C8H10N4NiO6S2 (P-1) was studied in r2SCAN+rVV10, where its constant-volume specific heat capacity at 298 K equals 0.898 J/g·K.
Within HSE06 with spin–orbit coupling, Ag2ZnSiTe4 (I-42m) is found to have a σ_aa/τ at zero doping and T = 600 K of 0.0016 ×10¹⁸ per Ω m s, a σ_aa/τ at zero doping and T = 900 K of 0.040 ×10¹⁸ per Ω m s, a ratio of c-axis electrical conductivity to relaxation time at 600 K without doping of 0.0012 ×10¹⁸ per Ω m s and a ratio of c-axis electrical conductivity to relaxation time at 900 K without doping of 0.030 ×10¹⁸ per Ω m s.
Ba2Cu6P3 (P-62m) was studied in DFT (r2SCAN), where its average net Bader charge per Ba atom equals 1.36 e, its average net Bader charge per Cu atom equals 0.08 e and its average net Bader charge per P atom equals -1.08 e.
MnCu4Hg5 (P4/mmm) was studied in PET-OMat-S (machine-learned potential), where its mean atomic volume equals 17 Å³ per atom.
Ca2HfO4 (P4_2/ncm) was studied in DFT (r2SCAN), where its net spin moment equals 0.0 Bohr magnetons per atom.
La4AuSeS2 (P2/m) was studied in r2SCAN+rVV10, where its mean atomic volume equals 27 Å³ per atom.
SrCo4In2Ge4 (I-42m) was studied in r2SCAN shifted to the HSE06 gap, where its calculated energy difference ΔE (absorption onset minus band gap) equals 0.23 eV, its photon energy at which the direct absorption coefficient reaches 10 μm⁻¹ equals 0.82 eV, its direct absorption coefficient at 589 nm equals 65 per μm and its theoretical maximum power conversion efficiency of a 0.5 μm thick solar cell from direct absorption equals 10.4 %.
Within r2SCAN+U, NiMnF6 (R-3) is found to have an electron DOS effective mass of 6.1 m0, an effective density of states in the conduction band at 300 K of 3.8e+20 cm⁻³, a separation between the lowest conduction band and the next one of the same spin of 0.30 eV, an energy separation to the opposite-spin conduction band minimum of 0.96 eV, a m_h* of 11 m0 and a hole DOS mass m_dh of 13 m0.
Nb2WMn (P4/mmm) was studied in DFT (r2SCAN), where its volume-normalised absorption cross-section of a small spherical particle in water over 400–700 nm equals 11 μm²/μm³ and its volume-normalised absorption cross-section of a small spherical particle in water over 700–1350 nm equals 3.2 μm²/μm³.
Within DFT (r2SCAN), titanium(III) sulfide (Ti2S3) (P2_1/m) is found to have an interband contribution to ε_2 at 0.5 eV of 55, an interband contribution to ε_2 at 0.75 eV of 46, an interband contribution to ε_2 at 1 eV of 26, an interband contribution to ε_2 at 1.25 eV of 11, an interband contribution to ε_2 at 1.5 eV of 6.6 and an interband contribution to ε_2 at 2 eV of 6.9.
Cs2Sn3I8 (C2/m) was studied in r2SCAN+rVV10, where its energy above the convex hull equals 58 meV per atom, its E_coh per atom equals 2.70 eV per atom, its volumetric mass density equals 4.24 g/cm^3 and its energy of formation including the spin-orbit interaction equals -0.868 eV per atom.
Within r2SCAN+rVV10, C14H15ClN4O (P-1) is found to have an energy offset between the first and second valence bands of 0.01 eV.